Computed values

CuGeO₂ (space group Cmc2₁, no. 36) / rev-vdW-DF2 / volume of the unit cell 187.1 Å³ / number of atoms in the cell 16
V₄Ni (space group Fmmm, no. 69) / DFT (PBEsol) / volume of the unit cell (Z = 4) 248.7 Å³
SnGe₅N₈ (space group Pm, no. 6) / SevenNet-l3i5 (machine-learned potential) / volume of the unit cell 187.8 Å³ / number of formula units Z 1
CsPb2F5 (space group I4/mmm) / DFT (r2SCAN) / volume of the unit cell 309.8 Å³ / number of formula units Z 2 / volume per atom 19.36 Å³
Al₄AsP₃ (space group Pmm2, no. 25) / DFT (PBEsol) / volume of the unit cell 168.2 Å³ / number of atoms in the cell 8
In4GaAs2Bi3 (space group I-4m2) / SevenNet-0 (machine-learned potential) / volume of the unit cell 681.8 Å³ / number of atoms in the cell 20 / volume per atom 34.09 Å³
B8 aluminium arsenide / DFT (LDA) / volume of the unit cell 70.29 Å³ / number of formula units Z 2
Ir₄Tl₄AlB (space group C2/m, no. 12) / BEEF-vdW / volume of the unit cell (Z = 2) 374.8 Å³ / volume per atom 18.74 Å³
Ag2GeO3 (space group Pbcm) / DFT (r2SCAN) / volume of the unit cell (Z = 4) 353.5 Å³
In3AlSbP3 (space group Pmm2) / DFT (PBE) / volume of the unit cell 217.4 Å³ / number of atoms in the cell 8 / volume per atom 27.18 Å³
zircon-type holmium vanadate / RPBE / volume of the unit cell (24 atoms) 332.4 Å³
Ca₂MgRu₂ (space group Immm, no. 71) / DFT (r2SCAN) / volume of the unit cell (Z = 2) 218.4 Å³